Calculations on Co<sub>3</sub>AgC (space group #221) with HSE06 hybrid DFT (remark: doubtful) yield a lowest Γ-point phonon frequency excluding acoustic modes (imaginary reported as negative) of 145.0 cm^-1. Calculations on RhCu<sub>2</sub>Al (space group #216) with DFT (PBEsol) yield a lowest Γ-point phonon frequency excluding acoustic modes (imaginary reported as negative) of 162.4 cm^-1.